Simulation summary

| Crystal | Space group | System | Functional | Remark | Magnetic moment [μB/atom] |
|---|---|---|---|---|---|
| Pt2MgLi | Fm-3m, cubic | - | r2SCAN | - | 0.00 |
| double perovskite NbCrSr2O6 | - | - | PBE | - | 0.00 |
| PbBr2 | C2/m, monoclinic | - | r2SCAN+rVV10 | - | 0.00 |
| HgAsO3 | P-31m, trigonal | - | r2SCAN | - | 0.00 |
| Li2PbMnF6 | R3 | - | r2SCAN+U | the magnetic order is undecided | 0.00 |
| CoPaGe | F-43m, cubic | - | r2SCAN | - | 0.00 |
| Lu2MgHfO6 | R3 | - | r2SCAN | - | 0.00 |
| ZnFe3Na4As4 | Pmm2, orthorhombic | -0.5% uniaxial strain parallel to [100] | PBE | - | 0.66 |
| InRhTb | P-62m, hexagonal | - | PBE | 4f moments left out | 0.00 |
| Cu8Ir | P-31m, trigonal | - | r2SCAN | - | 0.00 |
| Bi3O4HF2 | P1, triclinic | - | r2SCAN | - | 0.00 |
| Be2Ta3 | P4/mbm, tetragonal | - | PBE | - | 0.00 |
| Ag3Au5S4 | R-3m | - | PBEsol | - | 0.00 |
| PbMoTi2 | P42/mmc, tetragonal | - | r2SCAN | - | 0.44 |
| Ca2Na8Rb3H7 | I4/mmm, tetragonal | - | r2SCAN | - | 0.00 |
| HgCuRb2Br6 | C2/c, monoclinic | - | r2SCAN+rVV10 | - | 0.00 |
| O3-TiNaO2 | - | - | r2SCAN | the magnetic order is undecided | 0.00 |
| PdCoNi | P-6m2 | - | PBE | - | 0.97 |
| ZrH2P2O6 | P-3m1, trigonal | - | r2SCAN | - | 0.00 |
| RbTlBr3 | C2/m | - | r2SCAN | - | 0.00 |
| OsRe2LuSi2 | Amm2, orthorhombic | - | PBEsol | - | 0.00 |
| ferroelectric KH2PO4 | - | - | r2SCAN | - | 0.00 |
| BaPtP | P213 | - | PBEsol | - | 0.00 |
| MgNa2Cl4 | Pbam, orthorhombic | - | PBE | - | 0.00 |